In0.0625Ga0.9375N–In0.125Al0.875N heterointerface, (0001) orientation, at the in-plane lattice constant of GaN | HSE06 with spin–orbit coupling (remark: this method failed a lab check: barrier for holes) | valence band offset of the first layer with respect to the second layer: 0.541 eV
LaAl0.25Sc0.75O3–NaTaO3 heterointerface, (001) orientation, at the in-plane lattice constant of LaAl0.25Sc0.75O3 | a dielectric-dependent hybrid with spin–orbit coupling | valence band offset of the first layer with respect to the second layer: 0.039 eV | calculated energy gap of the first layer: 6.285 eV | calculated energy gap of the second layer: 4.070 eV
AlP0.75Sb0.25–Ge heterointerface, (110) orientation, at the in-plane lattice constant of Ge | HSE06 with spin–orbit coupling | valence band offset of the first layer with respect to the second layer: -1.044 eV | calculated energy gap of the first layer: 1.540 eV | calculated energy gap of the second layer: 0.716 eV
KNb0.5Sb0.5O3–PbHf0.75Ti0.25O3 heterointerface, (001) orientation, at the in-plane lattice constant of KNbO3 | a dielectric-dependent hybrid with spin–orbit coupling | valence band offset of the first layer with respect to the second layer: -1.24 eV | calculated energy gap of the first layer: 4.42 eV | calculated energy gap of the second layer: 3.01 eV
Ba0.5Pb0.5Zr0.25Ti0.75O3/Sr0.5Ca0.5Sn0.75Ge0.25O3 on SrTiO3(001) | a dielectric-dependent hybrid with spin–orbit coupling | valence band offset of the first layer with respect to the second layer: 1.375 eV | calculated energy gap of the first layer: 2.550 eV | calculated energy gap of the second layer: 4.512 eV
GaAs/Ge on Ge(110) | HSE06 with spin–orbit coupling | valence band offset of the first layer with respect to the second layer: -0.582 eV | calculated energy gap of the first layer: 1.306 eV | calculated energy gap of the second layer: 0.716 eV [observed: the interface of GaAs with Ge: valence band offset 0.55 eV (in size, 298 K, non-degenerate p-type Ge on non-degenerate GaAs, approximate, derived from built-in voltages)]
KNbO3–SrTiO3 heterointerface, (001) orientation, at the in-plane lattice constant of KNbO3 | a dielectric-dependent hybrid with spin–orbit coupling | valence band offset of the first layer with respect to the second layer: -0.169 eV | calculated energy gap of the first layer: 2.889 eV | calculated energy gap of the second layer: 3.355 eV
In0.875Al0.125As0.3125P0.6875/Zn0.4375Cd0.3125Mg0.25Se on InP(110) | HSE06 with spin–orbit coupling | valence band offset of the first layer with respect to the second layer: 0.764 eV | calculated energy gap of the first layer: 1.289 eV | calculated energy gap of the second layer: 2.163 eV
KNbO3/Ca0.5Pb0.5Zr0.75Ti0.25O3 on Ca0.5Pb0.5Zr0.75Ti0.25O3(001) | a dielectric-dependent hybrid with spin–orbit coupling | valence band offset of the first layer with respect to the second layer: -0.905 eV | calculated energy gap of the first layer: 2.840 eV | calculated energy gap of the second layer: 3.231 eV
SrGeO3–CaZrO3 heterointerface, (001) orientation, at the in-plane lattice constant of SrTiO3 | a dielectric-dependent hybrid with spin–orbit coupling | valence band offset of the first layer with respect to the second layer: 0.330 eV | calculated energy gap of the first layer: 2.21 eV | calculated energy gap of the second layer: 6.23 eV
Y0.5Bi0.5Sc0.75In0.25O3/LaAl0.5In0.5O3 on Y0.5Bi0.5Sc0.75In0.25O3(001) | a dielectric-dependent hybrid with spin–orbit coupling | valence band offset of the first layer with respect to the second layer: 0.823 eV | calculated energy gap of the first layer: 4.150 eV | calculated energy gap of the second layer: 6.142 eV
Zn0.1875Mg0.8125S0.0625Se0.9375/InP on InP(110) | HSE06 with spin–orbit coupling | valence band offset of the first layer with respect to the second layer: -1.203 eV | calculated energy gap of the first layer: 3.214 eV | calculated energy gap of the second layer: 1.384 eV
Ba0.5Pb0.5TiO3–LaScO3 heterointerface, (001) orientation, at the in-plane lattice constant of Ba0.5Pb0.5TiO3 | a dielectric-dependent hybrid with spin–orbit coupling | valence band offset of the first layer with respect to the second layer: 0.783 eV | calculated energy gap of the first layer: 2.553 eV | calculated energy gap of the second layer: 6.208 eV
PbSnO3–Sr0.5Pb0.5HfO3 heterointerface, (001) orientation, at the in-plane lattice constant of PbSnO3 | a dielectric-dependent hybrid with spin–orbit coupling | valence band offset of the first layer with respect to the second layer: -0.257 eV | calculated energy gap of the first layer: 3.003 eV | calculated energy gap of the second layer: 4.212 eV
ZnS–AlP0.9375Sb0.0625 heterointerface, (110) orientation, at the in-plane lattice constant of ZnS | HSE06 with spin–orbit coupling | valence band offset of the first layer with respect to the second layer: -1.22 eV | calculated energy gap of the first layer: 3.39 eV | calculated energy gap of the second layer: 1.51 eV
Al0.1875Ga0.8125N/In0.125Al0.375Ga0.5N on Al0.1875Ga0.8125N(10−10) | HSE06 with spin–orbit coupling (remark: this method failed a lab check: barrier for holes) | valence band offset of the first layer with respect to the second layer: -0.107 eV
La0.5Bi0.5GaO3–KTaO3 heterointerface, (001) orientation, at the in-plane lattice constant of La0.5Bi0.5GaO3 | a dielectric-dependent hybrid with spin–orbit coupling | valence band offset of the first layer with respect to the second layer: 0.828 eV | calculated energy gap of the first layer: 4.082 eV | calculated energy gap of the second layer: 3.866 eV
Al0.875Ga0.125N–AlN heterointerface, (0001) orientation, at the in-plane lattice constant of AlN | HSE06 with spin–orbit coupling (remark: this method failed a lab check: barrier for holes) | valence band offset of the first layer with respect to the second layer: 0.0379 eV
La0.5Y0.5Al0.25Ga0.75O3–LaAlO3 heterointerface, (001) orientation, at the in-plane lattice constant of LaAlO3 | a dielectric-dependent hybrid with spin–orbit coupling | valence band offset of the first layer with respect to the second layer: -0.154 eV | calculated energy gap of the first layer: 6.79 eV | calculated energy gap of the second layer: 5.68 eV
InAs0.6875Sb0.3125–In0.9375Al0.0625As heterointerface, (001) orientation, at the in-plane lattice constant of GaSb | HSE06 with spin–orbit coupling | valence band offset of the first layer with respect to the second layer: 0.359 eV | calculated energy gap of the second layer: 0.359 eV
SrSnO3–SrHfO3 heterointerface, (001) orientation, at the in-plane lattice constant of LaInO3 | a dielectric-dependent hybrid with spin–orbit coupling | valence band offset of the first layer with respect to the second layer: -0.081 eV | calculated energy gap of the first layer: 3.935 eV | calculated energy gap of the second layer: 6.386 eV
AlAs0.25P0.4375Sb0.3125/Ge on Ge(110) | HSE06 with spin–orbit coupling | valence band offset of the first layer with respect to the second layer: -0.779 eV | calculated energy gap of the first layer: 1.331 eV | calculated energy gap of the second layer: 0.716 eV
GaAs–Al0.0625Ga0.9375As0.125P0.625Sb0.25 heterointerface, (001) orientation, at the in-plane lattice constant of GaAs | HSE06 with spin–orbit coupling | valence band offset of the first layer with respect to the second layer: -0.0788 eV | calculated energy gap of the first layer: 1.30 eV
Zn0.75Mg0.25S0.0625Te0.9375–InAs heterointerface, (110) orientation, at the in-plane lattice constant of InAs | HSE06 with spin–orbit coupling | valence band offset of the first layer with respect to the second layer: -0.301 eV | calculated energy gap of the first layer: 2.108 eV | calculated energy gap of the second layer: 0.300 eV